Simulation summary

Cd₃ZnS₄ (#215) by DFT-r2SCAN → average Bader volume of Cd 20.5 Å3, average Bader volume of Zn 13.7 Å3, average Bader volume of S 28.8 Å3